DFT results

[WC] BaTiAs2O8 in C2/m: calculated bandgap = 2.54 eV
[r2SCAN] YNi3Ga4 in P4/mmm: bulk modulus B = 121 GPa
[HSE06 with spin–orbit coupling] Sr4Bi2O in P21/m, electrons: maximum S²σ/τ at 300 K for abs(S) ≥ 100 μV/K = 0.84 ×10¹⁰ W/(m K² s), maximum S²σ/τ at 600 K for abs(S) ≥ 100 μV/K = 2.9 ×10¹⁰ W/(m K² s), maximum S²σ/τ at 900 K for abs(S) ≥ 100 μV/K = 7.4 ×10¹⁰ W/(m K² s)
[GFN1-xTB (tight binding)] Bi3AsSe6 in R3m, +2% biaxial strain in the (0001) plane: lowest zone-centre optic mode frequency (negative when imaginary) = -118.4 cm-1
[r2SCAN] Ti3Ru5 in Cmmm (remark: doubtful: it includes the strain energy of another functional's geometry): E_f = -0.47 eV/atom
[r²SCAN with HSE06 band edges] tetragonal dysprosium orthoniobate, N on the O site (N_O), in the growth that favours it most (remark: further charges may be stable): E_form (EF at midgap) = 1.83 eV
[PBEsol] Mo2CuRh in Pmm2: atomic volume = 13.8 A^3/atom
[r2SCAN] Y3Mg3Rh2Ir in P-62m: elastic stiffness constant C11 = 131 GPa, elastic stiffness constant C12 = 61.7 GPa, elastic stiffness constant C13 = 74.0 GPa, elastic stiffness constant C33 = 126 GPa, elastic stiffness constant C44 = 47.4 GPa
[EAM (force field)] FePt6Pd in Pmm2: lowest zone-centre optic mode frequency (negative when imaginary) = 45.70 cm-1
[HLE17] HfSn2S2Se4 in C2/m: direction-averaged hole mass mh (harmonic mean) = 0.458 m_e
[WC] Fe6CoPtNi4 in Cm, neutral Pt antisite on the Ni site (Pt_Ni) (site 3 of 4), 36-atom cell: average DOS within approximately ±0.4 eV of the Fermi level = 0.863 states/eV per atom, spin polarisation near the Fermi level = -45.60 %, net spin magnetization integrated over the cell = 61.96 μB, largest local spin magnetic moment μ_spin = 2.780 μB
[r2SCAN] HfRu3Al2 in P4/mmm: E_f = -0.75 eV/atom
[r²SCAN+rVV10] BaSb2S4 in P21/c: energy above the convex hull = 0.0 meV per atom, atomisation energy per atom = 3.89 eV/atom, volumetric mass density = 4.55 g/cm³, ΔHf (incl. SOC) = -1.009 eV/atom
[r²SCAN with spin–orbit coupling] LaYCoCu in Amm2: orbital magnetic moment of cobalt with spins along c = 0.062 μB, μ_orb of La (spins ∥ b) = -0.003 μB, μ_orb of Co (spins ∥ b) = 0.060 μB
[r2SCAN] Ca2TiPbO6 in Fm-3m: atomic volume = 13.0 A^3/atom
[r2SCAN] LiBiF4 in I41/a, neutral F vacancy, F-rich: E_form = 5.20 eV
[r²SCAN+rVV10] Ba6Sn2OS in Fm-3m, 119Sn Mössbauer spectrum: Sn Mössbauer isomer shift with respect to CaSnO3 or SnO2 = 1.90 mm/s, Sn quadrupole splitting = 0.00 mm/s
[r2SCAN] TaPt2Zn in P4/mmm: 400–700 nm absorption cross section per volume of a sphere in water in the small-particle limit = 14 μm²/μm³, 700–1350 nm absorption cross section per volume of a sphere in water in the small-particle limit = 4.5 μm²/μm³
[r²SCAN with spin–orbit coupling] BaErCuS3 in Cmcm: intrinsic electrical conductivity in the a direction divided by the relaxation time at 900 K = 0.0019 ×10¹⁸ per Ω m s, intrinsic electrical conductivity in the b direction divided by the relaxation time at 900 K = 0.00075 ×10¹⁸ per Ω m s, conductivity-to-relaxation-time ratio (undoped, c direction, 900 K) = 0.00076 ×10¹⁸ per Ω m s
[r²SCAN+rVV10] Cu2SiTe3 in Cc: net magnetic moment μ = 0.00 μB/atom
[r²SCAN+U] Li3Al2CrO6 in C2/m: conduction-band effective mass along b = 11 m_e, effective mass of electrons at an angle of 6° to [10−1] = 19 m_e, effective mass of electrons at an angle of 4° to [101] = 25 m_e
[r²SCAN with spin–orbit coupling] V2O5 (divanadium pentoxide) in P21/c, electrons: maximum S²σ/τ at 300 K for abs(S) ≥ 100 μV/K = 11 ×10¹⁰ W/(m K² s)
[r²SCAN+rVV10] fluorite CaF2(110) on orthorhombic YFeO3(100): ideal work of separation (W_sep) = 1.24 J/m², shortest nearest-neighbor distance across the interface = 2.18 Å, interfacial dipole shift = -0.804 eV
[HSE06] Ca3Co(SeO3)4 in I41/a: high-frequency dielectric constant ε∞ = 2.80, refractive index n = 1.67, birefringence δ = 0.035, optical reflectivity at photon energies below Eg = 0.064, electronic polarizability = 29.1 Å³ per formula unit
[r²SCAN+rVV10] orthorhombic BaTiO3(010) on γ-AgI(110): ideal work of separation (W_sep) = 0.443 J/m², shortest nearest-neighbor distance across the interface = 2.20 Å, interfacial dipole shift = -1.24 eV
[r2SCAN] HfF4 (hafnium fluoride) in P21/c: vibrational free energy at 50 K = 56 meV per atom, vibrational free energy at 100 K = 55 meV per atom, vibrational free energy at 200 K = 45 meV per atom, vibrational free energy at 298 K = 27 meV per atom, vibrational free energy at 600 K = -67 meV per atom, vibrational free energy at 1000 K = -248 meV per atom
[AM05] Ga4Al2N3P3 in P2, Sn substituting for P (next to 4 Ga), 1 in 6 (remark: doubtful: it includes the strain energy of another functional's geometry): ΔE_sub = 2.58 eV
[MACE-MPA-0 (machine-learned potential)] Mg2Zn2STe3 in Cm: lowest zone-centre optic mode frequency (negative when imaginary) = 43.13 cm-1
[r2SCAN] CaBe2Ge2-type SrPt2As2: DOS at the Fermi level (SOC included) = 0.59 per eV per atom
[r²SCAN+rVV10] HgF (dimercury difluoride) in I4/mmm: Pugh's ratio B/G = 3.23, speed of longitudinal sound waves = 2.78 km s⁻¹, shear wave velocity = 1.30 km s⁻¹, average speed of sound = 1.46 km s⁻¹, θD = 167 K, glass limit of κ_lat = 0.44 W/m·K
[r2SCAN] Hf3AlB8 in P6/mmm: E_f = -0.77 eV/atom
[r²SCAN+U] In2UMoO8 in Cmmm: net magnetic moment μ = 0.00 μB/atom